DFT results

Compound & Symmetry & Theory & Remark & Result \\
\hline
tetragonal BaPaPO$_{2}$ & P4mm & r²SCAN shifted to the HSE06 gap & - & theoretical absorption onset energy minus bandgap 0.42 eV; direct optical absorption onset E$_{onset}$ at 10 μm⁻¹ 2.72 eV; direct absorption coefficient at 589 nm 0.00 per μm; theoretical maximum power conversion efficiency of a 0.5 μm thick solar cell from direct absorption 11.4 % \\
Ca2YTaN4 & P2/m & r²SCAN shifted to the HSE06 gap & - & theoretical absorption onset energy minus bandgap 1.05 eV; direct optical absorption onset E$_{onset}$ at 10 μm⁻¹ 2.14 eV; direct absorption coefficient at 589 nm 8.9 per μm; theoretical maximum power conversion efficiency of a 0.5 μm thick solar cell from direct absorption 12.5 % \\
PbRu2O6 & P-31m & r²SCAN shifted to the HSE06 gap & - & theoretical absorption onset energy minus bandgap 0.36 eV; direct optical absorption onset E$_{onset}$ at 10 μm⁻¹ 1.80 eV; direct absorption coefficient at 589 nm 44 per μm; theoretical maximum power conversion efficiency of a 0.5 μm thick solar cell from direct absorption 21.8 % \\
Sr2Pb & Pnma & r²SCAN shifted to the HSE06 gap + spin-orbit coupling & - & theoretical absorption onset energy minus bandgap 0.37 eV; direct optical absorption onset E$_{onset}$ at 10 μm⁻¹ 1.03 eV; direct absorption coefficient at 589 nm 58 per μm; theoretical maximum power conversion efficiency of a 0.5 μm thick solar cell from direct absorption 0.3 % \\
monoclinic copper palladium oxide CuPd$_{3}$O$_{8}$ & C2/m & r²SCAN+rVV10 shifted to the HSE06 gap & - & theoretical absorption onset energy minus bandgap 0.18 eV; direct optical absorption onset E$_{onset}$ at 10 μm⁻¹ 1.25 eV; direct absorption coefficient at 589 nm 20 per μm; theoretical maximum power conversion efficiency of a 0.5 μm thick solar cell from direct absorption 24.9 % \\
monoclinic potassium lithium protactinium selenide KLi$_{3}$Pa$_{2}$Se$_{6}$ & C2/m & r²SCAN+rVV10 shifted to the HSE06 gap & - & theoretical absorption onset energy minus bandgap 0.07 eV; direct optical absorption onset E$_{onset}$ at 10 μm⁻¹ 4.08 eV; direct absorption coefficient at 589 nm 0.42 per μm; theoretical maximum power conversion efficiency of a 0.5 μm thick solar cell from direct absorption 16.8 % \\
triclinic C$_{6}$H$_{14}$ClEuN$_{10}$O$_{7}$ & P$\bar{1}$ & r²SCAN+rVV10 shifted to the HSE06 gap & - & theoretical absorption onset energy minus bandgap 0.00 eV; direct optical absorption onset E$_{onset}$ at 10 μm⁻¹ 2.19 eV; direct absorption coefficient at 589 nm 0.00 per μm; theoretical maximum power conversion efficiency of a 0.5 μm thick solar cell from direct absorption 13.2 % \\
triclinic barium cobalt indium oxide BaCo$_{4}$InO$_{7}$ & P1 & r²SCAN+U shifted to the HSE06 gap & - & theoretical absorption onset energy minus bandgap 0.18 eV; direct optical absorption onset E$_{onset}$ at 10 μm⁻¹ 3.07 eV; direct absorption coefficient at 589 nm 5.5 per μm; theoretical maximum power conversion efficiency of a 0.5 μm thick solar cell from direct absorption 21.6 % \\
orthorhombic cesium sodium thallium arsenide CsNaTlAs & Imm2 & r²SCAN shifted to the HSE06 gap + spin-orbit coupling & - & theoretical absorption onset energy minus bandgap 0.14 eV; direct optical absorption onset E$_{onset}$ at 10 μm⁻¹ 1.47 eV; direct absorption coefficient at 589 nm 28 per μm; theoretical maximum power conversion efficiency of a 0.5 μm thick solar cell from direct absorption 11.2 % \\
monoclinic Mn$_{4}$(PO$_{4}$)$_{3}$ & Cc & r²SCAN+U shifted to the HSE06 gap & - & theoretical absorption onset energy minus bandgap 0.24 eV; direct optical absorption onset E$_{onset}$ at 10 μm⁻¹ 2.07 eV; direct absorption coefficient at 589 nm 15 per μm; theoretical maximum power conversion efficiency of a 0.5 μm thick solar cell from direct absorption 21.9 % \\
tetragonal beryllium gallium telluride BeGa$_{2}$Te$_{4}$ & I$\bar{4}$ & r²SCAN shifted to the HSE06 gap + spin-orbit coupling & - & theoretical absorption onset energy minus bandgap 0.88 eV; direct optical absorption onset E$_{onset}$ at 10 μm⁻¹ 2.49 eV; direct absorption coefficient at 589 nm 0.68 per μm; theoretical maximum power conversion efficiency of a 0.5 μm thick solar cell from direct absorption 13.9 % \\
rhombohedral RbAtBr$_{2}$ & R$\bar{3}$m & r²SCAN+rVV10 shifted to the HSE06 gap & - & theoretical absorption onset energy minus bandgap 0.49 eV; direct absorption coefficient at 589 nm 0.00 per μm; theoretical maximum power conversion efficiency of a 0.5 μm thick solar cell from direct absorption 2.6 % \\
Sm2PuN4 & Pbam & r²SCAN shifted to the HSE06 gap & 4f levels left out & theoretical absorption onset energy minus bandgap 0.04 eV; direct optical absorption onset E$_{onset}$ at 10 μm⁻¹ 2.07 eV; theoretical maximum power conversion efficiency of a 0.5 μm thick solar cell from direct absorption 20.9 % \\
Sr6MgW4O18 & P1 & r²SCAN+U shifted to the HSE06 gap & - & theoretical absorption onset energy minus bandgap 0.06 eV; direct optical absorption onset E$_{onset}$ at 10 μm⁻¹ 3.60 eV; direct absorption coefficient at 589 nm 1.9 per μm; theoretical maximum power conversion efficiency of a 0.5 μm thick solar cell from direct absorption 13.8 % \\
monoclinic BaMnGe$_{2}$S$_{6}$ & C2/c & r²SCAN shifted to the HSE06 gap & - & theoretical absorption onset energy minus bandgap 0.37 eV; direct optical absorption onset E$_{onset}$ at 10 μm⁻¹ 3.18 eV; direct absorption coefficient at 589 nm 0.00 per μm; theoretical maximum power conversion efficiency of a 0.5 μm thick solar cell from direct absorption 7.2 % \\
rhombohedral potassium strontium niobium chloride K$_{2}$SrNb$_{6}$Cl$_{18}$ & R$\bar{3}$ & r²SCAN shifted to the HSE06 gap & - & theoretical absorption onset energy minus bandgap 0.00 eV; direct optical absorption onset E$_{onset}$ at 10 μm⁻¹ 1.59 eV; direct absorption coefficient at 589 nm 0.00 per μm; theoretical maximum power conversion efficiency of a 0.5 μm thick solar cell from direct absorption 16.6 % \\
orthorhombic Tl$_{4}$IBr$_{3}$ & Cmmm & r²SCAN+rVV10 shifted to the HSE06 gap & - & theoretical absorption onset energy minus bandgap 0.27 eV; direct optical absorption onset E$_{onset}$ at 10 μm⁻¹ 3.65 eV; direct absorption coefficient at 589 nm 0.00 per μm; theoretical maximum power conversion efficiency of a 0.5 μm thick solar cell from direct absorption 7.8 % \\
AuICl6 & P-1 & r²SCAN+rVV10 shifted to the HSE06 gap & - & theoretical absorption onset energy minus bandgap 0.27 eV; direct optical absorption onset E$_{onset}$ at 10 μm⁻¹ 2.21 eV; direct absorption coefficient at 589 nm 5.4 per μm; theoretical maximum power conversion efficiency of a 0.5 μm thick solar cell from direct absorption 20.5 % \\
monoclinic TlCrO$_{4}$Br & C2/m & r²SCAN shifted to the HSE06 gap & - & theoretical absorption onset energy minus bandgap 0.12 eV; direct optical absorption onset E$_{onset}$ at 10 μm⁻¹ 3.14 eV; direct absorption coefficient at 589 nm 0.00 per μm; theoretical maximum power conversion efficiency of a 0.5 μm thick solar cell from direct absorption 8.5 % \\
Ba5PuN4H2 & Amm2 & r²SCAN shifted to the HSE06 gap & - & theoretical absorption onset energy minus bandgap 0.11 eV; direct optical absorption onset E$_{onset}$ at 10 μm⁻¹ 2.75 eV; direct absorption coefficient at 589 nm 0.00 per μm; theoretical maximum power conversion efficiency of a 0.5 μm thick solar cell from direct absorption 18.0 % \\
Rb2LiPa2Se6 & C2/m & r²SCAN+rVV10 shifted to the HSE06 gap & - & theoretical absorption onset energy minus bandgap 0.04 eV; direct optical absorption onset E$_{onset}$ at 10 μm⁻¹ 1.08 eV; direct absorption coefficient at 589 nm 0.51 per μm; theoretical maximum power conversion efficiency of a 0.5 μm thick solar cell from direct absorption 23.3 % \\
K2YAcTe4 & P2/m & r²SCAN+rVV10 shifted to the HSE06 gap & - & theoretical absorption onset energy minus bandgap 0.55 eV; direct optical absorption onset E$_{onset}$ at 10 μm⁻¹ 2.98 eV; direct absorption coefficient at 589 nm 0.00 per μm; theoretical maximum power conversion efficiency of a 0.5 μm thick solar cell from direct absorption 6.8 % \\
Sr2AuP & P21/m & r²SCAN+rVV10 shifted to the HSE06 gap & - & theoretical absorption onset energy minus bandgap 0.20 eV; direct optical absorption onset E$_{onset}$ at 10 μm⁻¹ 1.69 eV; direct absorption coefficient at 589 nm 27 per μm; theoretical maximum power conversion efficiency of a 0.5 μm thick solar cell from direct absorption 28.2 % \\
rhombohedral calcium bismuth palladium oxide CaBi$_{2}$PdO$_{6}$ & R3 & r²SCAN shifted to the HSE06 gap & - & theoretical absorption onset energy minus bandgap 0.21 eV; direct optical absorption onset E$_{onset}$ at 10 μm⁻¹ 2.91 eV; direct absorption coefficient at 589 nm 0.00 per μm; theoretical maximum power conversion efficiency of a 0.5 μm thick solar cell from direct absorption 10.4 % \\